DFT results

## Sc₂GeP (#166)
r2SCAN meta-GGA results
conventional cell volume (hexagonal axes): 237.2 Å³
number of atoms in the cell: 12
volume per atom: 19.77 Å³

## BiZr4Te3 (P-6m2)
r2SCAN+rVV10 results
conventional cell volume: 195.8 Å³
number of atoms in the cell: 8
volume per atom: 24.48 Å³

## CdRbCO₃F (#187)
r2SCAN meta-GGA results
conventional cell volume (Z = 1): 102.8 Å³

## Pd₂BaP₄ (#139)
r2SCAN-L results
conventional cell volume (14 atoms): 283.0 Å³
volume per atom: 20.21 Å³